DFT results

Calculations on monoclinic LaSbSiO6 [P21/m, No. 11] with r²SCAN yield a net magnetic moment of 0.00 μB per formula unit.

Calculations on tetragonal strontium nickel cobalt oxide (Sr2NiCoO6) [P4/mmm, No. 123] with GGA-PBEsol (remark: another spin order may be lower) yield a total magnetic moment of 3.62 μB/formula unit.

Calculations on tetragonal K7Mg3Ru2Nb2O12F9 [P4/nmm, No. 129] with r²SCAN yield a magnetic moment of 0.00 μB/formula unit.

Calculations on MgBeO2 [Pna21] with HSE yield a total spin moment of 0.00 μB/formula unit.

With r²SCAN, we obtain for tetragonal ThAgPO [P4/nmm, No. 129] a total spin moment per formula unit of 0.00 μB.

Calculations on Ag2MnCr2S6 [C2/m] with r²SCAN (remark: other calculations of this phase find no net moment) yield a net moment per formula unit of 9.00 μB.

With r²SCAN, we obtain for Zr2MoPd [Fm-3m] a total spin moment of 0.00 μB/formula unit.

With HSE, we obtain for cubic strontium copper titanium oxide (SrCu3Ti4O12) [Im-3, No. 204] a magnetic moment of 0.00 μB/formula unit.